Calculations on CeO4Pt2 (I4_1/a, tetragonal) with r²SCAN+U yield a volume of the conventional unit cell (Z = 4) of 356.4 Å³.
With DFT (PBE), we obtain for CsF6RbSn (P3m1, trigonal) a volume of the conventional unit cell (Z = 1) of 176.1 Å³.
With DFT (PBE), we obtain for AuCe4Cu2Pd (Pmmm, orthorhombic) a conventional cell volume of 172.5 Å³ and a number of atoms in the cell of 8.
With HSE06 hybrid DFT, we obtain for Ge2TiZr (P2/m, monoclinic) a unit-cell volume of 70.16 Å³, a number of formula units Z of 1 and a volume per atom of 17.54 Å³.